Crystal	Symmetry	Method	Result
HfNiAs$_{2}$	C2/m	r²SCAN+rVV10	conventional cell volume (Z = 4) 280.6 Å³; volume per atom 17.54 Å³
CrAu$_{2}$	Pnma	DFT-HSE06	conventional cell volume (Z = 4) 206.1 Å³